Calculated properties

* NbMo$_{3}$ in No. 10: PBEsol avg. NN distance at the Nb site (8 neighbors) 2.741 Å